* Ra₂MnF₆ [P3̄m1], neutral interstitial hydrogen (Hᵢ), 27-atom cell, from the pure elements: DFT (r2SCAN) formation energy E_f 2.68 eV
* TaAu [P4/nmm], -2.4% uniaxial strain along [100]: DFT (r2SCAN) calculated energy band gap 0.00 eV
* marcasite FeTe₂ [Pnnm], iron-site manganese (MnFe): r2SCAN, against HSE06's band edges donor ionization energy 0.83 eV, depth of the defect's deepest level from the nearer band edge 0.37 eV, acceptor transition level relative to the valence band maximum 0.72 eV, defect capture barrier E_b (classical) 1.00 eV, photon energy at the acceptor emission maximum 0.62 eV
* TiPdPtAu [I4̄m2]: PBEsol+SOC unscreened plasma frequency 4.1 eV, root-mean-square Fermi velocity 0.51 ×10⁶ m/s, logarithmic moment ω_ln of the Eliashberg function 17 meV, coupling-weighted RMS phonon energy 20 meV, λ⟨ω²⟩ 62 meV², energy below which phonons contribute 50% of the EPC constant λ 19 meV
* CdSbO₂Cl(010) [P2₁/m], 8.0 Å film: HISS+SOC valence band maximum below the vacuum level 6.89 eV
* ZnGaAlS₄ [I4̄], at 300 K: DFT (r2SCAN) frequency below which phonons contribute 50% of κ_L in 100 nm grains 65 1/cm, frequency below which phonons contribute 90% of κ_L in 100 nm grains 113 1/cm
* AlB2-type HoB₂: DFT (r2SCAN) superconducting gap parameter Δ without local 4f moments 0.14 meV, superconducting gap spread without 4f moments 69 %, London penetration depth λ_L without 4f magnetic moments 43 nm, coherence length ξ neglecting 4f moments 720 nm, phonon-enhanced Sommerfeld coefficient 2.8 mJ/(K² mol of formula units), density of states at the Fermi level for both spins 0.28 per eV per atom
* Cmcm ZrSi2(010) on Ima2 Sr2In2O5(100): r2SCAN+rVV10 shortest interfacial contact distance 1.84 Å
* C8H14CoO12 [P-1]: r2SCAN+U+rVV10 number of electrons in occupied 2p states per O atom 4.8, occupied O 2p band centre relative to the VBM -4.25 eV
* Zr2PdSb [P21/m]: DFT (r2SCAN) plasma energy ħω_p 2.81 eV, root-mean-square Fermi velocity 3.13 ×10⁵ m/s, product of electrical resistivity ρ and carrier mean free path λ 21.0 ×10⁻¹⁶ Ω m², ħω_p,min 2.18 eV, max. plasma freq. 3.52 eV, best-axis ρλ 14.4 ×10⁻¹⁶ Ω m²
* TiSe5 [Cmcm], +2.4% biaxial strain in the (010) plane, other dimensions held: PET-MAD-S 1.6+D3(BJ) (machine-learned potential) total energy per atom referenced to zero strain 9.544 meV/atom, mean in-plane stress σ_∥ (positive = tensile) 2.540 GPa
* Ca2Os2Ge2C [C2/m]: DFT (r2SCAN) Ca 3d projected DOS at the Fermi level (states/eV per Ca atom) 0.23, Os 5d projected DOS at the Fermi level (states/eV per Os atom) 0.52, Ge 4s projected DOS at the Fermi level (states/eV per Ge atom) 0.038, Ge 4p projected DOS at the Fermi level (states/eV per Ge atom) 0.19, C 2p projected DOS at the Fermi level (states/eV per C atom) 0.12
* Ta₃NiH₄ [R3c]: DFT (r2SCAN) magnetization M 0.00 μB per atom
* Ag₂Cu₄Pt [Imm2]: PET-OMAD-S (machine-learned potential) cell volume per atom 13.5 Å^3/atom
* Ru₂NiAl₃ [P3̄m1], +4.5% biaxial strain in the (0001) plane, other dimensions held: hybrid DFT (HSE06) calculated energy band gap 0.00 eV
* Y₂Mg₃Cu₄ [C2/m]: DFT (r2SCAN) mean Bader effective charge Q_B of Y 1.46 e, mean Bader effective charge Q_B of Mg 1.38 e, mean Bader effective charge Q_B of Cu -1.77 e